Computed values

1. trigonal BaCu2GeSe4 in P3121: a fit to the RPA's screening (on r2SCAN's bands) range-separation parameter of the model dielectric function 1.20 Å⁻¹
2. orthorhombic MgAlRhO4 in Imma: a fit to the RPA's screening (on r2SCAN's bands) range-separation parameter of the model dielectric function 1.45 Å⁻¹
3. scheelite-type YAsO4: a fit to the RPA's screening (on r2SCAN's bands) range-separation parameter of the model dielectric function 1.48 Å⁻¹
4. orthorhombic K4CdO3 in Imm2: a fit to the RPA's screening (on r2SCAN's bands) range-separation parameter of the model dielectric function 1.26 Å⁻¹
5. tetragonal WTeF4 in I4mm: a fit to the RPA's screening (on r2SCAN's bands) range-separation parameter of the model dielectric function 1.21 Å⁻¹
6. orthorhombic SiSe in Cmc21: a fit to the RPA's screening (on r2SCAN's bands) range-separation parameter of the model dielectric function 1.19 Å⁻¹
7. monoclinic Nb9O21(AsO4) in C2: a fit to the RPA's screening (on r2SCAN's bands) range-separation parameter of the model dielectric function 1.32 Å⁻¹